DFT results

* monoclinic Bi2KCs3O5 (#8): r2SCAN+rVV10 energy separation between the two highest valence bands 0.10 eV
* Li2Fe(PO4)2 (P-1): r2SCAN+U energy above the ground-state hull 80 meV/atom, D_calc 3.01 g cm⁻³
* monoclinic MnCmTeO6 (#15): r2SCAN+U shifted to the HSE06 gap refractive index in the long-wavelength limit 2.00, high-frequency dielectric constant 3.99, refractive index at 589 nm 2.05, Δn (long-wavelength limit) 0.150, double refraction for 589 nm light 0.178, constringence 24
* P6_3/mmc molybdenum disulfide (0001)/Pnma yttrium scandate (110) interface: r2SCAN+rVV10 with HSE06 band edges VBM of MoS2 relative to YScO3 0.479 eV, CBM of MoS2 relative to YScO3 -4.38 eV
* tetragonal Pt5Co4 (#139), isolated Si solute atom: r2SCAN (remark: it replaces Pt; with a chemical potential of -0.18 eV for the replaced atom) solution energy relative to the elemental solute -1.19 eV
* monoclinic Pt3Zr2Se10 (#12), two-dimensional (2D) nanosheet, 2 layers thick: LDA (remark: doubtful) CBM effective mass 0.60 m0
* orthorhombic Au2PdZr (#59): r2SCAN ρ × λ (worst axis) 25.0 ×10⁻¹⁶ Ω m²
* (11-21)-oriented langasite-type SnGa5La3O14 surface, terminated by 2 O, with O, GaO (out of GaO2) and GaO beneath and, on the other side, terminated by O (out of GaO2), with O beneath: r2SCAN surface energy averaged over both terminations 1.09 J m⁻², mean direction-averaged surface stress (tensile positive) 1.5 N/m
* MnAgZn2 (Fm-3m): r2SCAN 450 nm reflectance 37 %, 550 nm reflectance 44 %, 633 nm reflectance 69 %, 650 nm reflectance 72 %
* orthorhombic AlRbSiO4 (#33), Ti_{Al}, at the chemical potential limit most favorable to the defect: r2SCAN with HSE06 band edges formation energy at the VBM for charge state +1 -3.54 eV, formation energy at the VBM for charge state 0 0.97 eV, formation energy at the VBM for charge state -1 7.69 eV
* orthorhombic Mo3Nb3In2O12 (#25): r2SCAN net magnetic moment μ 0.00 μB/atom
* orthorhombic Sr3As4 (#43): r2SCAN+rVV10 constant-volume specific heat capacity at 298 K 0.300 J g⁻¹ K⁻¹